DFT results

Mg2SiO4 (space group P-3m1) by r2SCAN meta-GGA -> calculated smallest direct band-gap energy E_g,dir 5.62 eV [expt.: Mg2SiO4 (forsterite, Pnma): optical gap 7.5 eV (single crystal, onset of absorption, possibly excitonic, band gap may be higher, optical transmission)]